compound & space group & functional & result \\
\hline
Pt₄GeSi₃ & #6 & DFT (PBE) & volume of the conventional unit cell (8 atoms) 126.1 Å³; volume per atom 15.76 Å³ \\
Ta₂AsP & #44 & HISS & volume of the conventional unit cell 129.8 Å³; number of atoms in the cell 8 \\
W₃SiN₆ & #143 & DFT (r2SCAN) & volume of the conventional unit cell (Z = 6) 645.0 Å³ \\
TaPdZn₂ & #123 & DFT (r2SCAN) & volume of the conventional unit cell 59.39 Å³; number of atoms in the cell 4; volume per atom 14.85 Å³ \\
HfSn3S2Se6 & P3m1 & SevenNet-l3i5+D3(BJ) (machine-learned potential) & volume of the conventional unit cell 298.6 Å³; number of atoms in the cell 12; volume per atom 24.88 Å³ \\
NaNCSe & #160 & DFT (r2SCAN) & volume of the conventional unit cell (hexagonal axes) 258.1 Å³; number of formula units Z 3 \\
ScBN₂ & #156 & DFT (r2SCAN) & volume of the conventional unit cell (4 atoms) 40.97 Å³ \\
NaTl-type NaIn & - & DFT (PBEsol) & volume of the conventional unit cell 391.0 Å³; number of atoms in the cell 16 \\